DFT results

Ga3SeS [P2/m] was studied in optB88-vdW, where its cell volume V equals 212.4 Å³ and its number of atoms in the cell equals 10.
Ca4TiRuO8 [Cmmm, #65] was studied in MACE-MPA-0 (machine-learned potential), where its cell volume V equals 359.0 Å³, its number of atoms in the cell equals 28 and its volume per atom equals 12.82 Å³.
Within PET-MAD-S 1.6 (machine-learned potential), InGa3Sb4 [P-4m2, #115] is found to have a cell volume V (8 atoms) of 243.2 Å³.
Within HSE06, chalcopyrite TlCuS2 [I-42d] is found to have a cell volume V (Z = 4) of 357.6 Å³.
Within LDA, In2Al2NP3 [P3m1, #156] is found to have a cell volume V of 160.7 Å³ and a number of formula units Z of 1.
Cr3Fe3Ir2 [P-6m2, #187] was studied in r²SCAN+rVV10, where its cell volume V (8 atoms) equals 91.80 Å³.
LaY(PO4)2 [P-3m1, #164] was studied in r2SCAN, where its cell volume V equals 172.1 Å³ and its number of formula units Z equals 1.
La2MgCd [P4/mmm, #123] was studied in PBEsol, where its cell volume V equals 117.0 Å³, its number of formula units Z equals 1 and its volume per atom equals 29.26 Å³.
SnGe2N4 [P2_1/m, #11] was studied in PBEsol, where its cell volume V (Z = 2) equals 192.0 Å³.
rutile NiF2 was studied in PBEsol, where its cell volume V equals 65.43 Å³ and its number of formula units Z equals 2.
Within r2SCAN, double perovskite Sr2AlTaO6 [Fm-3m, #225] is found to have a cell volume V (Z = 4) of 472.0 Å³.
Within r²SCAN+rVV10, Y3Se4 [C2/m] is found to have a cell volume V of 386.1 Å³ and a number of atoms in the cell of 14.